Calculated properties

With DFT-r2SCAN, we obtain for a (011)-oriented SrPd₂Al₅ surface [Immm, orthorhombic] (outermost layer Sr, subsurface Al and, on the other side, outermost layer Al, subsurface Pd) an average surface energy of 1.31 J/m2 and a mean direction-averaged surface stress (tensile positive) of 0.6 N/m.
Calculations on CuAl [Cm, monoclinic] with DFT-r2SCAN yield a bare plasma frequency ωpl of 5.30 eV, a Fermi velocity vF (rms) of 8.43 ×10⁵ m/s, a bulk resistivity × electron mean free path of 16.8 ×10⁻¹⁶ Ω m², a lowest free-carrier plasma energy of 4.83 eV, a largest principal plasma frequency of 5.67 eV and a ρ0λ along the best axis of 14.3 ×10⁻¹⁶ Ω m².